DFT results

formula	space group	method	small-sphere absorption in water over the 400–700 nm range [μm²/μm³]	small-sphere absorption in water over the 700–1350 nm range [μm²/μm³]
MoRhPdPt	P4mm	r2SCAN	8.4	2.8
Ti₄FeN₂	Cmcm	r2SCAN	12	4.3
Sc₄RuIr	P4/mmm	r2SCAN	18	5.7
CaNbGe3	P63/mmc	r2SCAN	12	4.5
La₂Sc₃	R-3m	r2SCAN	15	3.7
TbNiGa₂	Cmcm	r2SCAN	17	4.8
Zr₅Zn₂	C2/c	r2SCAN	12	3.8
Sr₃RhTi₂O₉	P4/mmm	r2SCAN	5.0	3.1
MgAg₂Ge	P4/mmm	r2SCAN	15	5.2
RuRh₈	I4/mmm	r2SCAN	6.0	1.4
SrPt₂Sn₂	C2/m	r2SCAN	24	6.5
Nb₃V₂W₂	C2/m	r2SCAN	11	4.5
MnSbO₄	I4₁md	r²SCAN+U	3.6	5.2
Y6PTe3Se2	C2/m	r²SCAN+rVV10	23	11
SrMgPd₂Al	I-4m2	r2SCAN	32	3.5
YAg₈In₃	P3m1	r2SCAN	15	2.3